Simulation summary

With r²SCAN, we obtain for the (100) IrSr2O5 surface in #62 (terminated by half a plane of O over Sr, O and SrIrO2, from the bulk band edges) a surface IP of 4.78 eV.

With r2SCAN+rVV10, we obtain for GaH2P3O10·2H2O in #13 a main component Vzz of the EFG tensor at Ga of 1.70 ×10²¹ V/m², a ηQ(Ga) of 0.54, a Ga quadrupolar coupling magnitude of 7.02 MHz and a maximum gallium nuclear quadrupole resonance (NQR) frequency of 3.67 MHz.

Calculations on CsC2O2 in #12 with r²SCAN yield a distance to the convex hull of 239 meV/atom, a cohesive energy of 5.43 eV atom⁻¹ and a ρ of 3.33 g/cm^3.

With r²SCAN, we obtain for Ga3Mn4Zr2C3 in #15 a computed bandgap of 0.00 eV.

Calculations on RuY2B6 in #55 with r²SCAN yield a shortest B–B bond length of 1.72 Å, a dNN(Ru–B) of 2.34 Å and a dNN(Y–B) of 2.60 Å.

Calculations on Zn2Ag2La3 in #71 with r²SCAN yield a PDOS(EF) of lanthanum 5d orbitals per eV per atom of La of 1.21, a PDOS(EF) of lanthanum 4f orbitals per eV per atom of La of 0.13, a PDOS(EF) of silver 4d orbitals per eV per atom of Ag of 0.054 and a PDOS(EF) of zinc 3d orbitals per eV per atom of Zn of 0.010.

Calculations on Ca4GeSe5 in #79 with r2SCAN+rVV10 yield a net spin moment of 0.00 μ_B/atom.

With r2SCAN with spin–orbit coupling, we obtain for n-type conduction in 2-manganese tetraphosphide (remark: The undoped crystal's own electrons and holes change the coefficient by 10 μV/K or more up to 10¹⁸ per cm³ at 600 K and up to 10¹⁹ at 900 K, and the second set's often at heavier doping and lower temperature too. Those values hang on the gap, and on giving electrons and holes the same relaxation time. r2SCAN usually makes a gap too narrow. HSE06 gives these bands a gap of 1.52 eV) a peak thermoelectric power factor per relaxation time at 300 K of 24 ×10¹⁰ W/(m K² s), a peak thermoelectric power factor per relaxation time at 600 K of 52 ×10¹⁰ W/(m K² s) and a peak thermoelectric power factor per relaxation time at 900 K of 66 ×10¹⁰ W/(m K² s).

With r2SCAN with spin–orbit coupling, we obtain for positive charge carriers (holes) in LaScB2O6 in #148 an absolute Seebeck coefficient S(T = 900 K) at doping level N = 1e+18 cm⁻³ of 856 μV/K, an absolute Seebeck coefficient S(T = 900 K) at doping level N = 1e+19 cm⁻³ of 658 μV/K, an absolute Seebeck coefficient S(T = 900 K) at doping level N = 1e+20 cm⁻³ of 460 μV/K and an absolute Seebeck coefficient S(T = 900 K) at doping level N = 1e+21 cm⁻³ of 262 μV/K.

With HSE06+BSE, we obtain for lithium hexafluorostannate in #162 (at the lattice parameters of Li2PbF6) a binding energy of the lowest zero-momentum exciton of 2.543 eV, a lowest optically allowed excitonic transition energy of 5.288 eV and a refractive index n at 589 nm with electron-hole interaction of 1.530.

With r2SCAN+rVV10, we obtain for KIn2I3 in I4/mmm a main component Vzz of the EFG tensor at K of 0.111 ×10²¹ V/m², a ηQ(K) of 0.00, a K quadrupolar coupling magnitude of 0.162 MHz, a maximum potassium nuclear quadrupole resonance (NQR) frequency of 0.081 MHz, a main component Vzz of the EFG tensor at In of 0.56 ×10²¹ V/m² and a ηQ(In) of 0.00.

Calculations on SnGa2BaSe6 in #15 with r2SCAN+rVV10 yield a number of 5p electrons per barium atom in filled states of 6.0, an occupied Ba 5p band centre relative to the VBM of -12.24 eV, a number of 4s electrons per gallium atom in filled states of 1.0, an occupied Ga 4s band centre relative to the VBM of -7.14 eV, a number of 4p electrons per gallium atom in filled states of 1.7 and a number of 5s electrons per tin atom in filled states of 1.3.